First-principles data

Crystal	Symmetry	Theory	Remark	Cell volume (hexagonal axes, Z = 3) [Å³]
Mn3NiO8Ti2	R-3m	PBEsol	not the ground state	458.3